First-principles data

Task: estimate the r2SCAN+rVV10 result for C6H8N2O4S (P21/m, #11).
Answer: mean Bader charge (C) 0.77 e, mean Bader charge (H) 0.35 e, mean Bader charge (O) -1.26 e, mean Bader charge (N) -1.36 e and mean Bader charge (S) 0.35 e

Q: What does r2SCAN+U+rVV10 give for Rb3MnIn3Br8 (R-3m, #166)?
A: The Curie Weiss temperature is -1.5 K.

Q: What does r2SCAN meta-GGA give for La2PtCuAs2O2 (P-4m2, #115)?
A: The quadrupole coupling size (Cu) is 6.89 MHz, the highest NQR line (Cu) is 3.44 MHz, the field gradient Vzz (As) is -6.76 ×10²¹ V/m², the field gradient's asymmetry (As) is 0.62, the quadrupole coupling size (As) is 50.9 MHz and the highest NQR line (As) is 27.0 MHz.

Task: estimate the r2SCAN+rVV10 result for La3SnN (P63/mmc, #194).
Answer: colour CIELAB (L*) 68, colour CIELAB (a*) 1, colour CIELAB (b*) 0.00 and colour CIELAB (C*) 1

Task: estimate the r2SCAN+rVV10 result for Cs2Gd2SeS3 (P3m1).
Answer: hole mass (in the ab plane) 0.75 m_e

Task: estimate the r2SCAN meta-GGA result for Pd4AgP (C2/c, #15).
Answer: plasma frequency 4.04 eV, rms Fermi velocity 5.40 ×10⁵ m/s, resistivity times mean free path 17.1 ×10⁻¹⁶ Ω m², lowest plasma frequency 3.48 eV, highest plasma frequency 4.56 eV and resistivity times mean free path along best axis 13.5 ×10⁻¹⁶ Ω m²

Q: What does r2SCAN+rVV10 give for CuSe2O5 (C2/c, #15)?
A: The bulk modulus is 31 GPa.

Q: What does r2SCAN meta-GGA give for Ca2PtGe3 (Fmmm, #69)?
A: The unscreened plasma energy of free electrons is 3.24 eV, the least unscreened plasma energy over polarisations is 2.44 eV, the lowest plasmon is 14.70 eV, the sunlight absorbed by an opaque piece is 55 %, the daylight through a 10 nm film is 26 % and the width of hyperbolic range is 0.00 eV.